First-principles data

Compound & Symmetry & Case & Theory & Remark & Result \\
\hline
Zr₂TiSe₆ & No. 12 & - & HSE06+SOC & - & σ3/τ (undoped, 300 K) 0.00010 ×10¹⁸ per Ω m s; σ3/τ (undoped, 600 K) 0.038 ×10¹⁸ per Ω m s; σ3/τ (undoped, 900 K) 0.37 ×10¹⁸ per Ω m s \\
La₃Mg₃Ni₂ & No. 12 & - & DFT (r2SCAN) & - & 400–700 nm absorption cross section per volume of a sphere in water in the small-particle limit 21 μm²/μm³; 700–1350 nm absorption cross section per volume of a sphere in water in the small-particle limit 5.9 μm²/μm³ \\
Bi₂O₂S & No. 139 & conduction electrons & HSE06+SOC & - & Seebeck coefficient S at T = 600 K and doping concentration 1e+18 cm⁻³ -401 uV/K; Seebeck coefficient S at T = 600 K and doping concentration 1e+19 cm⁻³ -212 uV/K; Seebeck coefficient S at T = 600 K and doping concentration 1e+20 cm⁻³ -82 uV/K \\
Na₃AgS₂ & No. 72 & - & DFT (r2SCAN) & - & electron Fröhlich parameter αe 1.42; electron-polaron binding energy Eb 47 meV; electron-polaron mass m_pol 0.54 m_e; average LO phonon energy 33 meV \\
Ni₅SiAs & No. 123 & ε_[001] = +1%, uniaxial & PET-OMat-S (machine-learned potential) & - & lowest optical-branch frequency at the BZ center (negative for an imaginary mode) 137.0 cm⁻¹ \\
LaRh₂As₂ & No. 129 & - & DFT (r2SCAN) & - & G-modulus 52 GPa; Young's modulus E 138 GPa \\
WMn5 & F-43m & - & DFT (r2SCAN) & - & cell volume per atom 13 A^3/atom \\
Pt₉Cu₂Zn & No. 123 & - & DFT (r2SCAN) & - & electric field gradient Vzz at Zn -0.15 ×10²¹ V/m²; EFG asymmetry (Zn) 0.00; magnitude of the Zn quadrupole coupling constant 0.454 MHz; maximum zinc nuclear quadrupole resonance (NQR) frequency 0.136 MHz \\
Nb₂PdGa₃ & No. 194 & - & DFT (r2SCAN) & - & B0 175 GPa \\
SrCa₅O₆ & No. 12 & Ho atom occupying a Ca lattice site (Ho_Ca), defect at 2d (0, 0.5, 0.5), synthesis conditions under which it forms most readily & r2SCAN with HSE06 band edges & - & E_form at the VBM (q = +1) -4.08 eV; E_form at the VBM (q = 0) 1.08 eV \\
Sr₇Au₅ & No. 12 & - & DFT (r2SCAN) & - & average partial charge on strontium by Bader partitioning 1.29 e; average partial charge on gold by Bader partitioning -1.81 e \\
Ca₂Ni₃PtGe₄ & No. 115 & - & DFT (r2SCAN) & - & ħω_p 4.50 eV; rms Fermi velocity ⟨v_F²⟩^(1/2) 5.57 ×10⁵ m/s; interconnect figure of merit ρλ 14.2 ×10⁻¹⁶ Ω m²; smallest intraband plasma frequency 2.58 eV; largest principal value of ωp 5.20 eV; ρλ product along the best axis 10.5 ×10⁻¹⁶ Ω m² \\
Y4GeTe4 & C2/m & Ge vacancy, in the growth that favours it most & r2SCAN+rVV10 with HSE06 band edges & further charges may be stable & E_form at the VBM (q = +4) 2.79 eV; E_form at the VBM (q = +3) 2.06 eV; E_form at the VBM (q = +2) 1.87 eV \\
NaEu₂Se₃ & No. 71 & - & r2SCAN+rVV10 & - & interband ε2 at 3 eV 1.5; interband ε2 at 5 eV 5.6 \\
Sr2RhCu3Ga4 & P-4m2 & - & DFT (r2SCAN) & - & electric field gradient Vzz at Sr -0.39 ×10²¹ V/m²; EFG asymmetry (Sr) 0.41; magnitude of the Sr quadrupole coupling constant 2.90 MHz; maximum strontium nuclear quadrupole resonance (NQR) frequency 0.476 MHz \\
monoclinic Lu₂WO₆(100) with an orthorhombic AlInN₂(100) [wurtzite (11-20)] overlayer & - & - & r2SCAN+rVV10 with HSE06 band edges & - & VBM of AlInN₂ relative to Lu₂WO₆ 2.38 eV; CBM of AlInN₂ relative to Lu₂WO₆ 0.153 eV \\